DFT results

Crystal	Symmetry	System	Method	Result
BCa2Ni9	P6/mmm	-	r2SCAN	bulk modulus B0 143 GPa
AlCs2ScTe4	C2	+2% biaxial strain in the (001) plane	HSE06	theoretical energy band gap 2.84 eV
Cu4Ge4Nd3	Immm	-	r2SCAN	n(Ge 4p) per atom summed over filled states 3.2; Ge 4p-band center vs. EF (occupied states) -2.53 eV
Se4TeTi	C2/m	-	r2SCAN+rVV10	monolayer ionization energy 5.43 eV; monolayer EA 5.05 eV; out-of-plane distance between a layer's outermost nuclei 3.14 Å; relaxation strain of the exfoliated layer 0.0 %; d_interlayer (bulk) 6.17 Å; closest interlayer contact distance 3.73 Å
AlBiSe3	R3m	-	DD-RSH-CAM	theoretical direct gap Eg,dir 1.583 eV
CdMoO6Te	P-421m	-	r2SCAN+rVV10 and r2SCAN	11 component of the elastic stiffness tensor in Voigt notation 123 GPa; 12 component of the elastic stiffness tensor in Voigt notation 90.1 GPa; 13 component of the elastic stiffness tensor in Voigt notation 31.4 GPa; 33 component of the elastic stiffness tensor in Voigt notation 90.2 GPa; 44 component of the elastic stiffness tensor in Voigt notation 19.0 GPa; 66 component of the elastic stiffness tensor in Voigt notation 44.6 GPa
orthorhombic La2O5Ti	-	Cl atom occupying an O lattice site (Cl_O), site 4c at 0.26 0.25 0.38, in the growth that favours it most	r2SCAN with HSE06 band edges	midgap formation energy 0.18 eV
AlMn4V3	Pmmm	bands: pbesol	PBEsol+Gutzwiller	quasiparticle mass renormalisation m*/m_DFT within the Gutzwiller approximation (GA) 1.22; Gutzwiller linear specific-heat coefficient γ per f.u. 27.8 mJ/(mol K²); Gutzwiller rms local moment √⟨m_z²⟩ at the most magnetic site 1.87 Bohr magnetons